DFT results

## Cd2YbSb2 [No. 164]
HSE06 results
theoretical energy band gap: 0.5 eV

## RbMnHP3O10 [C2]
r²SCAN+U results
d_NN(H–O): 1.20 Å
d_NN(P–O): 1.49 Å
d_NN(Mn–O): 1.92 Å
d_NN(Rb–O): 2.98 Å

## Nb3CaBa4O12 [No. 229]
r²SCAN results
real relative permittivity (n² − k²) at 633 nm: 3.8
absorptive part ε_2 of the complex permittivity for 633 nm light: 0.09

## NbPS6 [I41/acd]
r²SCAN+rVV10 results
mean Bader atomic volume of niobium: 11.6 Å³
mean Bader atomic volume of phosphorus: 10.0 Å³
mean Bader atomic volume of sulfur: 27.7 Å³

## BiMnKCl6 [No. 149], opposite spins on successive (0001) layers
r²SCAN results
crystal density: 3.137 g/cc
avg. NN distance r_NN: 2.631 Å

## SnAl4O8 [No. 12]
B3LYP results
theoretical minimum direct band gap: 5.883 eV

## LaIrAs [P63/mmc]
r²SCAN results
theoretical electronic band gap E_g with SOC included: 0.00 eV
observed: LaIrAs (I41md): band gap = 0 eV (a metal, no gap)

## Cd9O2S7 [No. 115]
r²SCAN+rVV10 results
theoretical energy band gap: 0.8 eV